monoclinic Cl1 O4 S1 Tl1 Zn1 (No. 14)
functional: r2SCAN
elastic constant (C44): 13.8 GPa
elastic constant (C55): 10.2 GPa
elastic constant (C66): 13.4 GPa
elastic constant (C15): 0.8 GPa
elastic constant (C25): 3.1 GPa
elastic constant (C35): 6.9 GPa

tetragonal Ag2 Bi1 Pd5 (No. 139)
functional: r2SCAN
volume: 16.6 Å³/atom

monoclinic Cr3 Fe3 Li4 Nb2 O16 (No. 8)
functional: r2SCAN+U
calculated band gap: 1.56 eV

Y3Ru2Cd (P4/mmm), on the lattice of Y3Ru2In
functional: HSE06
calculated band gap: 0.00 eV